{"formula": "Pd2CuIn", "sg": "Fm-3m", "xc": "SevenNet-l3i5 (machine-learned potential)", "cell volume [Å³]": 252.1, "number of formula units Z": 4}
{"formula": "Li3NdSb2", "sg": "P-3m1", "xc": "PBE", "cell volume (Z = 1) [Å³]": 134.0}
{"formula": "BiAlPAs", "sg": "P-4m2", "xc": "PBEsol", "unit cell volume (8 atoms) [Å³]": 216.5, "volume per atom [Å³]": 27.07}
{"formula": "monoclinic MoZnSr2O6", "sg": "P21/c", "xc": "r2SCAN", "conventional cell volume [Å³]": 248.4, "number of formula units Z": 2}
{"formula": "tetragonal ScLiSe2", "sg": "I41/amd", "xc": "r2SCAN", "conventional cell volume [Å³]": 327.7, "number of atoms in the cell": 16}
{"formula": "AgFeClBr3", "sg": "P1", "xc": "MACE-MPA-0 (machine-learned potential)", "unit cell volume [Å³]": 209.7, "number of atoms in the cell": 6}
{"formula": "monoclinic Nb2TiHfN4", "sg": "P2/m", "xc": "SevenNet-0 (machine-learned potential)", "conventional cell volume (8 atoms) [Å³]": 87.00}
{"formula": "tetragonal InFeZr2", "sg": "P4/mmm", "xc": "PBEsol", "volume of the unit cell (4 atoms) [Å³]": 74.43}
{"formula": "monoclinic ZnLi6GeSi2Te2Se8", "sg": "C2", "xc": "r2SCAN+rVV10", "volume of the unit cell (Z = 2) [Å³]": 951.2}
{"formula": "BaSrLa2Al4O12", "sg": "I4/mmm", "xc": "SevenNet-l3i5 (machine-learned potential)", "conventional cell volume [Å³]": 460.5, "number of formula units Z": 2}
{"formula": "orthorhombic ZrCuCsS3", "sg": "Cmcm", "xc": "r2SCAN", "unit-cell volume [Å³]": 579.4, "number of atoms in the cell": 24, "volume per atom [Å³]": 24.14}
{"formula": "CrPd3", "sg": "I4/mmm", "xc": "r2SCAN", "remark": "doubtful", "conventional cell volume [Å³]": 237.5, "number of atoms in the cell": 16, "volume per atom [Å³]": 14.85}
{"formula": "hexagonal ZnCdK2As2", "sg": "P-6m2", "xc": "PBEsol", "cell volume [Å³]": 166.6, "number of atoms in the cell": 6}
{"formula": "orthorhombic Be2Hg3Se4Te", "sg": "Imm2", "xc": "PET-OMAD-S (machine-learned potential)", "unit cell volume (20 atoms) [Å³]": 479.9}
{"formula": "monoclinic ReMoS4", "sg": "Cm", "xc": "rev-vdW-DF2", "unit cell volume [Å³]": 211.8, "number of formula units Z": 2, "volume per atom [Å³]": 17.65}
{"formula": "HfTiV2O8", "sg": "P2", "xc": "PBE", "unit cell volume [Å³]": 143.8, "number of formula units Z": 1}